DFT results

Q: What does DFT-r2SCAN give for Sc2HfPd5 in Pbam?
A: The volume-specific absorption cross-section σ_abs/V of a small sphere in H₂O (400–700 nm) is 20 μm²/μm³ and the volume-specific absorption cross-section σ_abs/V of a small sphere in H₂O (700–1350 nm) is 6.6 μm²/μm³.

Q: What does DFT-HSE06 give for BaScAl in P4/nmm?
A: The softest optical mode frequency at q = 0 (negative if unstable) is 71.77 1/cm.

Task: estimate the DFT-r2SCAN result for Ce2TeH4 in R-3m.
Answer: DOS near E_F (about ±0.2 eV) 1.803 states/eV per atom, spin polarisation near the Fermi level 100 % and maximum local spin moment 0.882 μB

Q: What does r2SCAN+rVV10 give for the Zr2PTe2 homobilayer (remark: this method failed a lab check: work of separation)?
A: The work of separation is 0.364 J m⁻².